| compound | space group | theory | result |
|---|---|---|---|
| CdCs₂Se₂O₆ | R-3m, No. 166 | PET-OMat-S (machine-learned potential) | unit-cell volume (hexagonal axes) 651.1 Å³; number of atoms in the cell 33; volume per atom 19.73 Å³ |
| ordered ZrHf₂Se₀.₅S₀.₅ | Amm2, No. 38 | HSE12 | unit-cell volume 313.5 Å³; number of atoms in the cell 16; volume per atom 19.59 Å³ |
| zinc-blende SiGe | F-43m, No. 216 | MS2 | unit-cell volume 171.2 Å³; number of formula units Z 4 |
| intermetallic BaIrBi₂ | Cmcm, No. 63 | r2SCAN+rVV10 | unit-cell volume (Z = 4) 475.2 Å³; volume per atom 29.70 Å³ |
| Ga₂NAs | R3m, No. 160 | DFT (PBEsol) | unit-cell volume (hexagonal axes) 204.3 Å³; number of atoms in the cell 12; volume per atom 17.02 Å³ |
| Zn₂Cd₃MgTe₂S₄ | Cm, No. 8 | PET-OMat-S (machine-learned potential) | unit-cell volume 639.0 Å³; number of formula units Z 2 |
| PrAlGe (praseodymium aluminum germanide) | I4₁md, No. 109 | DFT (r2SCAN) | unit-cell volume (Z = 4) 274.9 Å³; volume per atom 22.91 Å³ |
| SiSn | P6₃mc, No. 186 | LDA+SOC | unit-cell volume 320.3 Å³; number of formula units Z 6; volume per atom 26.70 Å³ |
| In2Ga2P3As | P3m1 | hybrid DFT (HSE06) | unit-cell volume (8 atoms) 189.3 Å³ |
| In₄SbAs₃ | P-43m, No. 215 | DFT (PBE) | unit-cell volume 252.6 Å³; number of formula units Z 1; volume per atom 31.57 Å³ |
| beta-Si₃N₄ | - | PET-MAD-S 1.6 (machine-learned potential) | unit-cell volume 145.5 Å³; number of atoms in the cell 14; volume per atom 10.39 Å³ |
| Pb3ZnSe2Te2 | R-3m | DFT (r2SCAN) | unit-cell volume (hexagonal axes) 697.4 Å³; number of atoms in the cell 24 |
| intermetallic Sc₆MgRu₅ | Immm, No. 71 | DFT (r2SCAN) | unit-cell volume (24 atoms) 408.7 Å³ |
| Ca₂PdPtO₆ (calcium palladium platinum oxide) | P312, No. 149 | LAK | unit-cell volume 139.4 Å³; number of atoms in the cell 10 |
| intermetallic WAg₂Cu | Pmmm, No. 47 | r2SCAN+D3(BJ)-ATM | unit-cell volume 61.21 Å³; number of formula units Z 1; volume per atom 15.30 Å³ |
| LiIn2Al3S8 | Imm2 | r2SCAN+rVV10 | unit-cell volume (Z = 2) 547.4 Å³ |
| Zr3ScAu4 | I4mm | HISS+SOC | unit-cell volume (16 atoms) 315.4 Å³ |
| NaAlP2 | I-4m2 | DFT (r2SCAN) | unit-cell volume 154.7 Å³; number of formula units Z 2 |
| Ga₂InP₂As | I-4m2, No. 119 | BEEF-vdW | unit-cell volume 286.4 Å³; number of atoms in the cell 12 |
| MgCdHg₃S₅ (magnesium cadmium mercury sulfide) | R3m, No. 160 | PET-OMAD-S (machine-learned potential) | unit-cell volume (hexagonal axes) 738.4 Å³; number of formula units Z 3; volume per atom 24.61 Å³ |
| In2SbAs | P-4m2 | DFT (PBE) | unit-cell volume (8 atoms) 263.8 Å³ |
| HfZnTeO₆ | P4₂nm, No. 102 | r2SCANh | unit-cell volume (Z = 2) 208.3 Å³; volume per atom 11.57 Å³ |
| ordered Ge₀.₅Si₀.₅O₂ | Cmmm, No. 65 | DFT-LDA | unit-cell volume 100.7 Å³; number of atoms in the cell 12 |
| KNa3Ag2SbBi | Pm | DFT (PBEsol) | unit-cell volume 226.0 Å³; number of atoms in the cell 8; volume per atom 28.25 Å³ |